{"compound": "chalcopyrite ZnGeSb2", "space_group": "I-42d, No. 122", "method": "LDA", "atomic volume [Å³ per atom]": 27.0}
{"compound": "LiMnS2", "space_group": "Pnnm", "method": "HSE06", "theoretical band gap Eg [eV]": 1.51}